First-principles data

Compound	Space group	Functional	Resistivity times mean free path along worst axis [×10⁻¹⁶ Ω m²]
Pd6CuSb	P4/mmm	DFT (r2SCAN)	16.1
LaNiRh intermetallic	Imma, orthorhombic	DFT (r2SCAN)	19.3
Pd2IrS2 (palladium iridium sulfide)	Ibam, orthorhombic	DFT (r2SCAN)	26.4
GaSn2Bi intermetallic	P4/mmm, tetragonal	r2SCAN+rVV10	10.8
SrMgAgGa2 intermetallic	Imm2, orthorhombic	DFT (r2SCAN)	15.2
Sr3Zn2Al4 intermetallic	C2/m, monoclinic	DFT (r2SCAN)	47.3
Mg2PdCu intermetallic	P4/mmm, tetragonal	DFT (r2SCAN)	9.27
MgNb2Pt9 intermetallic	P4/mmm, tetragonal	DFT (r2SCAN)	58.6